DFT results

Au₂Ni₂Se₅ [P2₁/m, No. 11] by r2SCAN+rVV10 (remark: the magnetic order is undecided) => maximum magnetic moment on an individual atom 0.68 Bohr magnetons, magnetic polarization J 0.02 T, magnitude of the spin polarization at the Fermi level 38 %
ScPO₄·2H₂O [P2₁/c, No. 14] by DFT (r2SCAN) => theoretical Eg^dir 5.60 eV
BiBaK [F4̄3m, No. 216] by PET-OMat-S+D3(BJ) (machine-learned potential) => vL (polycrystal) 2.522 km/s, transverse wave speed cT in a polycrystalline solid 1.170 km/s, Debye temperature derived from elastic moduli 108.2 K
dihafnium sulfide [P3̄m1, No. 164] by DFT (r2SCAN) => incompressibility 139 GPa
NpY₃Cs₄Te₈ [R3̄m, No. 166] by r2SCAN+rVV10 => electron band mass 0.52 m_e
Al₇PSb₆ [I4̄m2, No. 119] by rev-vdW-DF2 (remark: doubtful: it includes the strain energy of another functional's geometry) => E_f -0.20 eV/atom
Rh₂Mg₄Ca [P4₂/mnm, No. 136] by DFT (r2SCAN) => plasma frequency 4.48 eV, rms electron group velocity at EF 6.71 ×10⁵ m/s, resistivity–mean free path product (ρλ) 17.5 ×10⁻¹⁶ Ω m², plasma frequency along the direction where it is lowest 4.42 eV, plasma frequency along the direction where it is highest 4.50 eV, resistivity–mean free path product along the best axis 17.3 ×10⁻¹⁶ Ω m²
SrAl2Si2 [P-3m1] by DFT (r2SCAN) => vibrational free energy F_vib at T = 50 K 43 meV/atom, vibrational free energy F_vib at T = 100 K 41 meV/atom, vibrational free energy F_vib at T = 200 K 28 meV/atom, vibrational free energy F_vib at T = 298 K 5 meV/atom, vibrational free energy F_vib at T = 600 K -106 meV/atom, vibrational free energy F_vib at T = 1000 K -311 meV/atom
Hf₅Si₃N (112̄2) [P6₃/mcm, No. 193], top layer Si, then 2 Hf by DFT (r2SCAN) => shift of the outer Si atoms toward the vacuum, relative to the slab midplane -0.17 Å
K2LiAsO4 [Pbca], temperature: 300 by Boltzmann equation in PET-MAD, on a structure that the potential relaxed and DFT didn't => off-diagonal share of the lattice thermal conductivity at 300 K in an MLIP-based BTE calculation 61.00 %, 4-phonon scattering normalised by total scattering for heat-transporting modes at 300 K (phonon Boltzmann equation, MLFF) 16.0 %, MFP below which phonons contribute 50% of κ_lat at 300 K (ML potential, BTE) 4.0 nm, lattice thermal conductivity along the a axis at 300 K from the Boltzmann transport equation with a machine learning interatomic potential 0.68 W/(m·K), κL along b at 300 K (BTE, MLIP) 0.69 W/(m·K), lattice thermal conductivity along [001] at 300 K obtained by solving the BTE with MLIP force constants 0.65 W/(m·K)
AgLi₂P₄O₁₂ [P1̄, No. 2] by DFT (r2SCAN) => n(Ag 4d) per atom summed over filled states 9.4, DOS-weighted average of E − E_VBM over occupied Ag 4d states -3.01 eV, n(P 3p) per atom summed over filled states 1.1, DOS-weighted average of E − E_VBM over occupied P 3p states -6.48 eV, n(O 2p) per atom summed over filled states 5.0, DOS-weighted average of E − E_VBM over occupied O 2p states -3.65 eV
ZrPd6Sn [P4/mmm] by DFT (r2SCAN) => shear elastic modulus 73.3 GPa, Young modulus 193 GPa, Poisson ratio (ν) 0.32, mass per unit volume 11 g/cc, bulk modulus 174 GPa, universal anisotropy index (5G_V/GR + KV/KR − 6) 0.26
ThPu2C2 [R-3m] by DFT (r2SCAN) => main component Vzz of the EFG tensor at Th -29.9 ×10²¹ V/m², electric field gradient asymmetry η at the thorium nucleus 0.00, absolute value of the nuclear quadrupole coupling constant of thorium 2247 MHz, position of the highest-frequency peak in the thorium NQR spectrum 674 MHz, main component Vzz of the EFG tensor at C 0.08 ×10²¹ V/m², electric field gradient asymmetry η at the carbon nucleus 0.00
Cu₄SrSb₂ [R3̄m, No. 166], cell parameters taken from SrCu₄As₂ by r2SCAN+SOC => near-Fermi-level density of states (DOS, window half-width ≈ 0.2 eV) 0.276 states/eV per atom
Zn₂SnPb₃Te₆ [P3m1, No. 156] by DFT-PBEsol => volume 29.2 Å3/atom
indium oxide [Ia3̄, No. 206], N interstitial migration, bixbyite, q = +3 by DFT (r2SCAN) => Em (3D) 0.92 eV